PBEsol+DMFT run on Ca2RhGaN [P4/mmm] finished: electronic heat capacity coefficient γ = 6.070 mJ/(mol K²)
PET-OMAD-S (machine-learned potential) run on TaMoAs2 [Imm2, #44] finished: lowest optical phonon at the zone centre (negative if imaginary) = 122.2 cm⁻¹, mean linear thermal expansion coefficient at 300 K = 7.106 10⁻⁶/K, mean Grüneisen parameter at 300 K = 1.649, heat capacity at constant pressure at 300 K = 93.36 J/(mol K), entropy at 298.15 K = 120.76 J/(mol K)
r²SCAN run on Sr2AuZn3 [Fmmm, #69] finished: energy above hull = 14 meV/atom, cohesive energy = 2.33 eV/atom, states at Fermi level = 0.59 per eV per atom, unenhanced Sommerfeld coefficient = 8.40 mJ/(mol K²), density = 6.28 g/cm³, formation energy with spin-orbit coupling = -0.434 eV/atom
PBEsol+DMFT run on Cu3Pb3Se5Te [P3m1, #156] finished: electronic heat capacity coefficient γ = 15.77 mJ/(mol K²)
r²SCAN run on Mo2NiPt8 [C2/m, #12] finished: energy above hull = 51 meV/atom, cohesive energy = 5.79 eV/atom, states at Fermi level = 0.89 per eV per atom, unenhanced Sommerfeld coefficient = 23.1 mJ/(mol K²), density = 18.33 g/cm³, formation energy with spin-orbit coupling = -0.205 eV/atom
r2SCAN, quasi-harmonic to first order, at constant pressure, with the electrons' part, if any run on LiZr4N5 [I4/m, #87] finished: heat capacity at constant pressure at 300 K by r2SCAN = 201 J/(mol K)
r²SCAN run on SrNiPuS3 [Cmcm, #63] finished: energy above hull = 20 meV/atom, cohesive energy = 4.89 eV/atom, states at Fermi level = 0.51 per eV per atom, unenhanced Sommerfeld coefficient = 7.20 mJ/(mol K²), density = 6.25 g/cm³, formation energy with spin-orbit coupling = -1.787 eV/atom
r²SCAN run on EuIrGe2 [Cmcm, #63] finished: energy above hull = 0.0 meV/atom, cohesive energy = 4.99 eV/atom, states at Fermi level = 0.73 per eV per atom, unenhanced Sommerfeld coefficient = 6.88 mJ/(mol K²), density = 9.91 g/cm³, formation energy with spin-orbit coupling = -0.727 eV/atom